Computed values

r²SCAN run on CaNi12B6 (10-11) surface (R-3m, No. 166), Ca termination above 2 Ni and, on the other side, 2 Ni termination above Ni finished: γ_avg = 2.18 J/m², average tensile surface stress (τ11 + τ22)/2 = 2.0 N/m
r2SCAN+rVV10 run on Ca2RuGa (R3m, No. 160), Ru-99 Mossbauer data finished: δ(Ru) relative to metallic Ru = -0.10 mm/s